Q: What does DFT (r2SCAN) give for N on O's site in alpha-quartz SiO2 (space group P3221)?
A: The (+/0) charge transition level above the VBM is 0.52 eV and the (0/-) charge transition level above the VBM is 2.90 eV.

Q: What does r2SCAN+rVV10 with HSE06 band edges give for CuAu3(110) on a Bi2Al4O9(010) substrate (remark: this method failed a lab check: a barrier's change between two metals on one substrate)?
A: The Schottky barrier Φn is 0.95 eV and the Schottky barrier Φp is 2.91 eV.

Q: What does DFT (r2SCAN) give for CuAg2SbS4 (space group I-42m, tetragonal)?
A: The Im ε_inter at ħω = 0.5 eV is 4.0, the Im ε_inter at ħω = 0.75 eV is 5.4, the Im ε_inter at ħω = 1 eV is 8.3, the Im ε_inter at ħω = 1.25 eV is 8.7, the Im ε_inter at ħω = 1.5 eV is 7.9 and the Im ε_inter at ħω = 2 eV is 2.7.

Task: estimate the DFT (r2SCAN) result for SnCuPdY (space group F-43m, cubic).
Answer: modulus of elasticity in shear 28.1 GPa, modulus of elasticity in tension 77.5 GPa, Poisson's ratio σ 0.38, crystallographic density Dx 8.40 g/cm3, bulk modulus B 108 GPa and universal anisotropy factor AU 0.56